First-principles data

scheelite-type BaMoO4 (space group I41/a), Pm on Ba's site | r²SCAN with HSE06 band edges (remark: further charges may be stable) | number of unpaired electrons outside 4f shells in charge state +1 0.00 | number of unpaired electrons outside 4f shells in charge state 0 1
Ba₂TiSi₂O₈ (space group P4bm), Ba-site Tb | r²SCAN with HSE06 band edges (remark: further charges may be stable) | number of unpaired electrons outside 4f shells in charge state +1 0.00 | number of unpaired electrons outside 4f shells in charge state 0 1